crystal & symmetry & system & method & remark & result \\
\hline
hexagonal Zr₃Co₂Zn₃ & P-62m, no. 189 & - & DFT-r2SCAN & - & incompressibility 115 GPa \\
orthorhombic KNaTe & Pnma, no. 62 & Nd-on-Na substitution (Nd_Na) & DFT-HSE06 & further charges may be stable; 4f levels left out & (2+/+) CTL above the VBM 2.16 eV; (2+/+) CTL below the CBM 0.73 eV; (+/0) CTL above the VBM 2.86 eV; (+/0) CTL below the CBM 0.03 eV \\
MoH5C9O3F3 & P1 & - & r²SCAN+rVV10 & - & E_above_hull 400 meV/atom; atomisation energy per atom 5.24 eV per atom; density ρ 2.16 g/cc \\
trigonal InSiO₃ & P-31m, no. 162 & - & r²SCAN0 & - & calculated band gap Eg 4.38 eV \\
trigonal In₂AlN₃ & P-3m1, no. 164 & -1.6% biaxial strain in the (0001) plane & SCAN & - & atomic volume 10.8 Å³/atom \\
cubic TbHg & Pm-3m, no. 221 & - & DFT-r2SCAN & - & mean Bader basin volume V_Bader of Tb 18.9 Å3; mean Bader basin volume V_Bader of Hg 32.1 Å3 \\
LaPt2P2 & P4/nmm & - & DFT-r2SCAN & - & formation energy from the elements -1.14 eV per atom \\
RbNH2SO3 & Pbca & - & DFT-r2SCAN & - & main component Vzz of the EFG tensor at Rb -1.89 ×10²¹ V/m²; asymmetry parameter of the electric field gradient at Rb 0.18; Rb quadrupolar coupling magnitude 6.11 MHz; highest nuclear quadrupole resonance frequency of rubidium 3.07 MHz; main component Vzz of the EFG tensor at N -8.59 ×10²¹ V/m²; asymmetry parameter of the electric field gradient at N 0.40 \\
Pr2Mo2C3 & P21/c & - & DFT-r2SCAN & - & incompressibility 152 GPa \\
tetragonal VNiGa & I4mm, no. 107 & - & MACE-MPA-0 (machine-learned potential) & - & atomic volume 12.7 Å³/atom \\
TmCoCl & P-3m1 & - & r²SCAN+rVV10 & - & atomic volume 21.1 Å³/atom \\
TiFe2Zn & P4/mmm & - & DFT-r2SCAN & - & CIELAB lightness 80; CIELAB a* -3; CIELAB b* 5; C* 6 \\